Simulation summary

Q: What does r2SCAN with HSE06 band edges give for Ag on Zn's site in Ag2ZnSnS4 [I-4] (in the growth that favours it most) (remark: further charges may be stable)?
A: The formation energy at the VBM for charge state 0 is 0.44 eV and the formation energy at the VBM for charge state -1 is 1.12 eV.

Task: estimate the r2SCAN with HSE06 band edges result for nitrogen at the oxygen position in calcium pyroantimonate (Ca2Sb2O7) [Imma, no. 74] (4e (0, 0.25, 0.85), under optimal growth conditions for forming this defect).
Answer: formation energy at the VBM for charge state +2 1.17 eV, formation energy at the VBM for charge state 0 3.38 eV and formation energy at the VBM for charge state -1 5.16 eV

Task: estimate the r2SCAN+rVV10 with HSE06 band edges result for terbium at the antimony position in chalcostibite copper antimony disulfide (under the most favorable growth conditions for the defect).
Answer: formation energy at the VBM for charge state 0 0.96 eV

Q: What does r2SCAN with HSE06 band edges give for a barium monovacancy in Ba3SrSb2O9 [P-1, no. 2] (2i, frac. coords. 0.36 0.68 0.6, growth conditions minimizing the defect's E_form)?
A: The formation energy at the VBM for charge state +1 is 2.52 eV, the formation energy at the VBM for charge state -1 is 4.67 eV and the formation energy at the VBM for charge state -2 is 6.18 eV.

Task: estimate the r2SCAN+rVV10 with HSE06 band edges result for neodymium at the zinc position in Zn3Te2Se [Cc, no. 9] (4a site at x = 0, y = 0.08, z = 0, growth conditions giving the lowest defect formation energy) (remark: further charges may be stable).
Answer: formation energy at the VBM for charge state +1 0.61 eV, formation energy at the VBM for charge state 0 2.82 eV, formation energy at the VBM for charge state -1 4.96 eV and formation energy at the VBM for charge state -2 7.68 eV

Task: estimate the r2SCAN+rVV10 with HSE06 band edges result for tin at the bismuth position in La3Cu3Bi4 [I-43d, no. 220] (under the most favorable growth conditions for the defect).
Answer: formation energy at the VBM for charge state 0 0.62 eV and formation energy at the VBM for charge state -1 0.72 eV

Q: What does r2SCAN with HSE06 band edges give for fluorine at the selenium position in BaCu2Se2 [Pnma, no. 62] (growth environment most conducive to this defect, lattice site 4c (0.34, 0.25, 0.46))?
A: The formation energy at the VBM for charge state +1 is 1.58 eV, the formation energy at the VBM for charge state 0 is 3.03 eV and the formation energy at the VBM for charge state -1 is 4.20 eV.

Q: What does r2SCAN with HSE06 band edges give for fluorine at the oxygen position in vanadium pentoxide (V2O5) [Cc, no. 9] (4a site at x = 0.39, y = 0.24, z = 0.61, growth conditions giving the lowest defect formation energy) (remark: further charges may be stable)?
A: The formation energy at the VBM for charge state +1 is -2.08 eV.